First-principles data

compound; space group; functional; unit cell volume (hexagonal axes, 12 atoms) [Å³]
AgIrS2; R-3m; hybrid DFT (HSE06); 235.6